| crystal | space group | functional | remark | result |
|---|---|---|---|---|
| AuSn2 | Fm-3m, #225 | PBE | - | volume of the conventional unit cell 317.1 Å³; number of atoms in the cell 12; volume per atom 26.43 Å³ |
| CaPdZn4 | P-6m2 | PBEsol | - | volume of the conventional unit cell 101.0 Å³; number of atoms in the cell 6 |
| Ta2Se5 | C2/c, #15 | MACE-MPA-0 (machine-learned potential) | - | volume of the conventional unit cell (28 atoms) 713.4 Å³ |
| BaMnSO | P2_1/m, #11 | r2SCAN+rVV10 | - | volume of the conventional unit cell 158.6 Å³; number of atoms in the cell 8 |
| zinc-blende GaAs | F-43m | PBE+D3(BJ) | - | volume of the conventional unit cell (Z = 4) 183.1 Å³ |
| LiCuSn | P6_3/mmc, #194 | PBE | - | volume of the conventional unit cell 103.5 Å³; number of formula units Z 2; volume per atom 17.25 Å³ |
| V3CrRu4 | Im-3m, #229 | PBEsol | - | volume of the conventional unit cell 209.2 Å³; number of atoms in the cell 16 |
| HgAlSeI | P3m1 | PBEsol | doubtful: it relaxed to a cell whose proportions differ from the given one's by over 8% | volume of the conventional unit cell 123.2 Å³; number of formula units Z 1; volume per atom 30.79 Å³ |
| KScTe2 | P63/mmc | r2SCAN | - | volume of the conventional unit cell 261.3 Å³; number of formula units Z 2 |
| monoclinic samarium oxide | - | PET-OMat (a learned potential that was trained on PBE), at its own relaxed structure and not DFT's | - | volume of the conventional unit cell 457.2 Å³; number of formula units Z 6 |
| Mg2Zr2Sc | I4/mmm, #139 | optPBE-vdW | - | volume of the conventional unit cell 228.0 Å³; number of atoms in the cell 10; volume per atom 22.80 Å³ |
| AgTi4 | R-3m, #166 | MACE-MPA-0 (machine-learned potential) | - | volume of the conventional unit cell (hexagonal axes, 15 atoms) 263.2 Å³; volume per atom 17.54 Å³ |
| Ni7B2 | C2/c, #15 | r2SCAN | - | volume of the conventional unit cell 336.2 Å³; number of formula units Z 4 |
| SrCaMgS3 | C2/c, #15 | HSE06 | - | volume of the conventional unit cell 546.2 Å³; number of atoms in the cell 24; volume per atom 22.76 Å³ |
| NaSbP2Se6 | P21 | r2SCAN | - | volume of the conventional unit cell (20 atoms) 537.4 Å³ |
| Li2Y3O5 | C2/m, #12 | PBEsol | - | volume of the conventional unit cell (Z = 2) 248.2 Å³ |
| AsTaCl8 | P2 | PBE+D3(BJ) | - | volume of the conventional unit cell (Z = 1) 273.3 Å³ |
| CdMn3Te4 | P-3m1, #164 | PBE | not the ground state | volume of the conventional unit cell 196.0 Å³; number of atoms in the cell 8; volume per atom 24.50 Å³ |
| AgBiOSe | P4/nmm | r2SCAN | - | volume of the conventional unit cell 152.6 Å³; number of atoms in the cell 8; volume per atom 19.07 Å³ |
| Cd6PAs3 | R-3m, #166 | PBE | - | volume of the conventional unit cell (hexagonal axes) 797.2 Å³; number of atoms in the cell 30; volume per atom 26.57 Å³ |
| ScIn2AlO6 | Cm, #8 | PBE | - | volume of the conventional unit cell 261.9 Å³; number of formula units Z 2; volume per atom 13.09 Å³ |
| InNiSn | P4_2/mmc, #131 | HSE06 | - | volume of the conventional unit cell (Z = 2) 117.9 Å³; volume per atom 19.65 Å³ |
| LiNi2Sn | Fm-3m | LDA | - | volume of the conventional unit cell 199.5 Å³; number of atoms in the cell 16 |
| Hg2SeTe | R3m, #160 | Stillinger-Weber (force field) | - | volume of the conventional unit cell (hexagonal axes, 12 atoms) 370.0 Å³; volume per atom 30.84 Å³ |